Within r2SCAN, EuGa2H8 (#12) is found to have a net magnetic moment of 7.00 μB/formula unit.
Within r2SCAN, WRh2Co (Ama2) (remark: another spin order may be lower) is found to have a net moment of 1.11 μB/formula unit.